Simulation summary

We ran r²SCAN on the copper vanadium manganese oxide Cu4V3MnO8 [#166] (remark: another spin order may be lower) and found that its total spin moment per formula unit is 1.68 μB.
When NaCl-type DyS is calculated with r2SCAN+rVV10 (remark: 4f moments left out), the total spin moment per formula unit is 0.00 μB.